{"compound": "cubic LiNbRhIn intermetallic", "space_group": "F-43m, No. 216", "method": "DFT-PBEsol", "unit cell volume (Z = 4) [Å³]": 246.6}
{"compound": "monoclinic ordered Rb0.5K1.5TlI3", "space_group": "C2, No. 5", "method": "SOGGA", "conventional cell volume [Å³]": 1028, "number of atoms in the cell": 24}
{"compound": "rhombohedral Bi3SbS2Te4", "space_group": "R3m, No. 160", "method": "r²SCAN+D3(BJ)", "cell volume (hexagonal axes) [Å³]": 933.9, "number of formula units Z": 3}
{"compound": "trigonal strontium bismuth selenide (SrBi2Se6)", "space_group": "P-31m, No. 162", "method": "MACE-MPA-0 (machine-learned potential)", "volume of the unit cell [Å³]": 293.7, "number of formula units Z": 1}
{"compound": "WMo3C4", "space_group": "P-6m2", "method": "DFT-r2SCAN", "volume of the unit cell [Å³]": 82.88, "number of atoms in the cell": 8}
{"compound": "hexagonal Hf4SeS", "space_group": "P-6m2, No. 187", "method": "DFT-r2SCAN", "volume of the conventional unit cell [Å³]": 120.7, "number of formula units Z": 1}
{"compound": "Si3C", "space_group": "P-3m1", "method": "HSE12s", "unit cell volume [Å³]": 116.5, "number of atoms in the cell": 8}
{"compound": "In4Ga3AlP8", "space_group": "P-4m2", "method": "DFT-PBEsol", "unit cell volume (16 atoms) [Å³]": 362.7, "volume per atom [Å³]": 22.67}
{"compound": "monoclinic lithium beryllium nitride (LiBeN)", "space_group": "P21/c, No. 14", "method": "DFT-PBEsol", "cell volume [Å³]": 100.4, "number of atoms in the cell": 12}
{"compound": "tetragonal Pb2CaAsBr2Cl", "space_group": "P4/mmm, No. 123", "method": "PET-OMAD-S (machine-learned potential)", "cell volume V (7 atoms) [Å³]": 213.7, "volume per atom [Å³]": 30.52}
{"compound": "trigonal Mg15Te4Se11", "space_group": "P3m1, No. 156", "method": "DFT-r2SCAN", "unit cell volume (30 atoms) [Å³]": 844.8}
{"compound": "MgGaAsO", "space_group": "Pca21", "method": "MACE-MPA-0 (machine-learned potential)", "unit cell volume (Z = 4) [Å³]": 278.4}
{"compound": "monoclinic TiSiO4 (titanium orthosilicate)", "space_group": "P2, No. 3", "method": "DFT-PBE", "volume of the unit cell [Å³]": 305.2, "number of formula units Z": 3}
{"compound": "monoclinic gold scandium bromide (AuScBr4)", "space_group": "C2/m, No. 12", "method": "PBE+D3(BJ)", "conventional cell volume (Z = 2) [Å³]": 351.6, "volume per atom [Å³]": 29.30}
{"compound": "tetragonal SrGa2Se4 (strontium selenogallate)", "space_group": "I-4, No. 82", "method": "rev-vdW-DF2", "unit cell volume (14 atoms) [Å³]": 383.2, "volume per atom [Å³]": 27.37}
{"compound": "tetragonal Ga5P2As3", "space_group": "I-4m2, No. 119", "method": "DFT (LDA)", "unit cell volume [Å³]": 421.3, "number of formula units Z": 2}
{"compound": "tetragonal ordered KI0.25Cl0.25Br0.5", "space_group": "I-4, No. 82", "method": "DFT-PBEsol", "unit cell volume [Å³]": 790.6, "number of atoms in the cell": 16}
{"compound": "rhombohedral Fe2Co4NiAl3 intermetallic", "space_group": "R-3m, No. 166", "method": "DFT-r2SCAN", "volume of the conventional unit cell (hexagonal axes) [Å³]": 345.0, "number of atoms in the cell": 30}
{"compound": "tetragonal Cd3STe2", "space_group": "I4/mmm, No. 139", "method": "DFT-PBEsol", "cell volume V [Å³]": 299.0, "number of atoms in the cell": 12}
{"compound": "CrFe3Si4", "space_group": "R3", "method": "PET-OMat-S (machine-learned potential)", "volume of the conventional unit cell (hexagonal axes) [Å³]": 272.2, "number of atoms in the cell": 24, "volume per atom [Å³]": 11.34}
{"compound": "Zn8S6TeSe", "space_group": "Pm", "method": "DFT-r2SCAN", "volume of the unit cell (16 atoms) [Å³]": 334.9}
{"compound": "tetragonal TaSi3C2Ge2", "space_group": "P-4m2, No. 115", "method": "OFR2", "volume of the unit cell (8 atoms) [Å³]": 116.4, "volume per atom [Å³]": 14.55}
{"compound": "NbMoN2", "space_group": "P-3m1", "method": "WC", "unit cell volume [Å³]": 41.13, "number of atoms in the cell": 4}
{"compound": "monoclinic HfSi2N4", "space_group": "Pm, No. 6", "method": "MACE-MPA-0+D3(BJ) (machine-learned potential)", "volume of the unit cell [Å³]": 170.1, "number of atoms in the cell": 14}